Simulation summary

crystal; symmetry; functional; result
NaCd2InSe2S2; Fmm2; HSE06; unit cell volume (32 atoms) 891.8 Å³
CoCu3Al2; P4mm; MACE-MPA-0 (machine-learned potential); "unit cell volume 73.56 Å³; number of formula units Z 1; volume per atom 12.26 Å³"
Ba2BiAsO6; Fm-3m; LDA; "unit cell volume (Z = 4) 568.9 Å³; volume per atom 14.22 Å³"
VOBr2; Imm2; r²SCAN+D4; unit cell volume (Z = 2) 172.4 Å³
Si2S3; P-31m; rev-vdW-DF2; "unit cell volume (Z = 2) 192.2 Å³; volume per atom 19.22 Å³"
Ge; -; PET-OMat-S (machine-learned potential); "unit cell volume 191.9 Å³; number of atoms in the cell 8; volume per atom 23.99 Å³"
CsZnNpSe3; Cmcm; r²SCAN+rVV10; "unit cell volume 744.0 Å³; number of atoms in the cell 24"
PbHg3S4; I-42m; MACE-MPA-0 (machine-learned potential); "unit cell volume 467.7 Å³; number of formula units Z 2"